Computed values

* SmB₂C₂ (P4/mbm): r2SCAN field gradient Vzz (B) 1.55 ×10²¹ V/m², field gradient's asymmetry (B) 0.24, quadrupole coupling size (B) 1.52 MHz, highest NQR line (B) 0.768 MHz, field gradient Vzz (C) 2.00 ×10²¹ V/m², field gradient's asymmetry (C) 0.17
* CaZrGa (P4/nmm): HSE06 elastic constant C33 67.66 GPa, elastic constant C44 19.10 GPa, Poisson's ratio (Hill average) 0.318, longitudinal speed of sound in a polycrystal 4.221 km/s, transverse speed of sound in a polycrystal 2.182 km/s, elastic Debye temperature 244.9 K